First-principles data

YPd2Si [Pnma]
functional: r2SCAN
cell volume (Z = 4): 280.3 Å³

WMoS4 [P-6m2]
functional: PET-OMat-S+D3(BJ) (machine-learned potential)
cell volume (6 atoms): 105.4 Å³

MgNb2Co3Sb3 [Cc]
functional: PBE
cell volume: 641.2 Å³
number of atoms in the cell: 36

RuSc2Zn2 [I4/mmm, tetragonal]
functional: r2SCAN+SOC
cell volume (Z = 2): 168.9 Å³

selenium [R-3m, rhombohedral]
functional: r2SCAN+D4
cell volume (hexagonal axes, 6 atoms): 157.8 Å³

MnZnSn2O6 [R3]
functional: BEEF-vdW
cell volume (hexagonal axes, Z = 3): 371.0 Å³
volume per atom: 12.37 Å³

NiRuSi4 [R-3m, rhombohedral]
functional: PBEsol
cell volume (hexagonal axes): 250.3 Å³
number of atoms in the cell: 18

GeNi6Pt2Si3 [Pm, monoclinic]
functional: PBEsol
cell volume: 142.8 Å³
number of atoms in the cell: 12